DFT results

Task: estimate the r2SCAN+rVV10 result for MgCdSe2 (space group Pmc2_1) (at T = 300 K).
Answer: lattice thermal conductivity κ_L of an individual 100 nm crystallite along the a axis 3.6 W/m-K, lattice thermal conductivity along the b axis within a single 100 nm grain 2.5 W/m-K and lattice thermal conductivity along the c axis within a single 100 nm grain 2.7 W/m-K

Task: estimate the DFT (r2SCAN) result for SrLaRu2O6(210) surface (space group Pmn2_1).
Answer: work function Φ 3.77 eV

Q: What does hybrid DFT (HSE06) give for Er2Te4SO14 (space group P-1) (remark: 4f levels left out)?
A: The theoretical E_g (direct) is 4.93 eV, the theoretical band gap with SOC is 4.84 eV and the theoretical smallest direct gap including spin–orbit coupling (SOC) is 4.89 eV.

Q: What does HSE06 with spin–orbit coupling give for open-framework Si (Si24) (space group Cmcm)?
A: The undoped thermopower at 600 K with ∇T along a is -129 μV K⁻¹, the undoped thermopower at 900 K with ∇T along a is -111 μV K⁻¹, the undoped b-axis Seebeck coefficient at 600 K is 322 μV K⁻¹, the undoped b-axis Seebeck coefficient at 900 K is 195 μV K⁻¹ and the S_c (undoped, 600 K) is 140 μV K⁻¹.

Task: estimate the DFT (r2SCAN) result for AlCo5Ni4 (space group P3m1).
Answer: net spin moment 1.13 μB/atom

Task: estimate the B1WC result for RbMgBi (space group P4/nmm) (-1.5% (110) biaxial strain).
Answer: atomic volume 34.1 Å3/atom

Q: What does DFT (r2SCAN) give for Al4CON2 (space group Pmn2_1)?
A: The theoretical energy band gap is 3.97 eV.

Task: estimate the r2SCAN+rVV10 result for Tl5NpS4 (space group C2/m).
Answer: magnitude of the Np spin magnetic moment with spin-orbit coupling 3.35 μ_B and total m_s (with SOC) 3.65 μB per formula unit

Task: estimate the DFT (r2SCAN) result for Ni2GeO6 (space group C2/m) (remark: doubtful: it includes the strain energy of another functional's geometry).
Answer: formation energy per atom -1.15 eV per atom

Task: estimate the DFT (r2SCAN) result for Ag2ZnIn2S5 (space group Cm).
Answer: ρ_calc 4.75 g cm⁻³, decomposition energy ΔE_d (compound minus competing phases) 21 meV atom⁻¹ and cohesion energy 3.31 eV per atom

Q: What does r2SCAN+rVV10 give for Cs2NaSb (space group P6_3/mmc)?
A: The mean Bader charge on cesium atoms is 0.62 e, the mean Bader charge on sodium atoms is 0.75 e and the mean Bader charge on antimony atoms is -2.00 e.

Q: What does DFT (r2SCAN) give for Sc3Mg3Pt2 (space group P-62m)?
A: The EFG V_zz (Sc) is 4.69 ×10²¹ V/m², the quadrupole asymmetry parameter for scandium is 0.33, the absolute value of eQV_zz/h at the scandium nucleus is 24.9 MHz, the highest ν_NQR(Sc) is 5.28 MHz, the EFG V_zz (Mg) is -1.62 ×10²¹ V/m² and the quadrupole asymmetry parameter for magnesium is 0.89.

Q: What does r2SCAN+U give for Ba5Mn5O14 (space group Ama2)?
A: The effective hole mass along the crystallographic c axis is 3.5 m₀, the m_h* along a is 18 m₀ and the hole effective mass along the b axis is 29 m₀.

Q: What does DFT (r2SCAN) give for L12 TaIr3 (space group Pm-3m)?
A: The one-dimensional r.m.s. amplitude of vibration of tantalum atoms at 298 K is 0.049 Å and the one-dimensional r.m.s. amplitude of vibration of iridium atoms at 298 K is 0.047 Å.

Q: What does r2SCAN with spin–orbit coupling give for electron carriers in TeO3 (space group C2/m)?
A: The highest power factor normalised by the relaxation time at room temperature is 2.9 ×10¹⁰ W/(m K² s), the highest power factor normalised by the relaxation time at 600 K is 7.8 ×10¹⁰ W/(m K² s) and the highest power factor normalised by the relaxation time at 900 K is 14 ×10¹⁰ W/(m K² s).

Task: estimate the DFT (r2SCAN) result for NiPtS2(111) surface (space group P4_2/m) (ISPIN = 1).
Answer: work function Φ 5.07 eV

Task: estimate the DFT (r2SCAN) result for LaNiIn2Si (space group Imm2).
Answer: atomic volume 21.4 Å3/atom

Task: estimate the DFT (r2SCAN) result for CuAsSe (space group Pbcn).
Answer: formation energy per atom -0.17 eV per atom

Q: What does DFT (r2SCAN) give for Co5Si (space group Cmmm)?
A: The atomic volume is 10.8 Å3/atom.

Q: What does DFT (r2SCAN) give for Tm6ReO12 (space group R-3)?
A: The m_e* (∥ ab) is 5.0 m₀ and the electron mass parallel to the c-axis is 3.4 m₀.

Task: estimate the DFT (r2SCAN) result for CaNi2Al10 (space group Cmcm).
Answer: absolute value of eQV_zz/h at the nickel nucleus 3.38 MHz and highest ν_NQR(Ni) 1.93 MHz

Task: estimate the WC result for macedonite (PbTiO3) (+0.75% uniaxial strain parallel to [110]).
Answer: E_strained − E_unstrained 0.409 meV atom⁻¹ and axial stress under uniaxial loading (tensile positive) 1.490 GPa

Q: What does r2SCAN+rVV10 give for Ta2NiSe4S2 (space group C2/m) (remark: metallic, and in good metals electrons carry most of the heat)?
A: The Pugh ratio (K/G) is 1.94, the longitudinal sound velocity is 3.25 km/s, the shear sound velocity is 1.80 km/s, the average acoustic velocity is 2.00 km/s, the Debye temperature is 217 K and the κ_L,min is 0.51 W/m-K.

Q: What does DFT (r2SCAN) give for YPd4As2 (space group P4_2/mnm)?
A: The L* is 77, the CIE 1976 a* coordinate is 4, the color parameter b* is 7 and the metric chroma C*_ab is 8.